Computed values

## CsCuO₂ [Cmcm]
PBEsol+D3(BJ) results
unit cell volume: 328.7 Å³
number of formula units Z: 4

## AlCu [Pm-3m]
SevenNet-0 (machine-learned potential) results
unit-cell volume: 26.61 Å³
number of formula units Z: 1

## Mg₃Y₃CuSi₂ [P-62m]
r²SCAN-L results
unit cell volume: 188.1 Å³
number of atoms in the cell: 9

## BaGeO [R-3m]
HSE12s results
volume of the conventional unit cell (hexagonal axes): 493.7 Å³
number of formula units Z: 6

## carbon (C) [Fd-3m]
rev-vdW-DF2 results
volume of the unit cell (8 atoms): 45.36 Å³

## NaBaFe₃O₆ [Ia-3]
r²SCAN+U results
unit cell volume: 1259 Å³
number of formula units Z: 8
volume per atom: 14.31 Å³

## Sr₂TiSnO₆ [P4mm]
DFT (LDA) results
cell volume V (Z = 1): 122.5 Å³
volume per atom: 12.25 Å³

## CuScTe₂ [I-42d]
DFT-r2SCAN results
volume of the conventional unit cell: 486.9 Å³
number of atoms in the cell: 16

## ordered Ga₀.₈₇₅Al₀.₁₂₅Bi [F-43m]
DFT-PBEsol results
unit cell volume (64 atoms): 2035 Å³

## Ni₂PdS₄ [Fd-3m]
DFT-r2SCAN results
unit cell volume: 893.8 Å³
number of atoms in the cell: 56

## Sr4Mg4Si3Ge [Pm]
DFT-r2SCAN results
conventional cell volume (12 atoms): 305.5 Å³
volume per atom: 25.46 Å³

## In₃Ga₂AlSb₆ [Cm]
MACE-MPA-0 (machine-learned potential) results
unit cell volume: 788.2 Å³
number of formula units Z: 2

## Pt₂Al₃ [P-3m1]
BLYP results
volume of the unit cell (Z = 1): 85.78 Å³
volume per atom: 17.16 Å³

## aluminium antimonide (AlSb) [F-43m]
PBE+D3(BJ) results
unit cell volume (8 atoms): 233.4 Å³

## Sc2SnS4 [Cmcm]
DFT-PBEsol results
unit-cell volume: 577.2 Å³
number of formula units Z: 4

## SrCuSn₂Si [I4mm]
HSE12s results
unit cell volume (Z = 2): 233.0 Å³

## MoPt2Zn [P4/mmm]
DFT-r2SCAN results
cell volume (4 atoms): 58.76 Å³
volume per atom: 14.69 Å³

## thallium manganese trichloride (TlMnCl₃) [Pnma]
DFT-HSE06 results
unit-cell volume: 526.8 Å³
number of formula units Z: 4

## Al₅P₂As₃ [Cm]
PET-OMat-S (machine-learned potential) results
volume of the conventional unit cell: 448.4 Å³
number of formula units Z: 2

## TiSSe [Pmn2₁]
r²SCAN+rVV10 results
unit cell volume: 253.0 Å³
number of atoms in the cell: 12

## Ru₂Pd₂GeSi₃ [Pm]
PET-OMat-S (machine-learned potential) results
unit cell volume: 117.3 Å³
number of atoms in the cell: 8

## Cd₃Hg₃S₄Se₂ [P3m1]
DFT-HSE06 results
volume of the unit cell: 323.5 Å³
number of atoms in the cell: 12

## SrGe2N2 [P-3m1]
DFT-r2SCAN results
volume of the conventional unit cell (Z = 1): 83.85 Å³

## GaB₅P₃As₃ [P3m1]
rev-vdW-DF2 results
unit cell volume (12 atoms): 169.6 Å³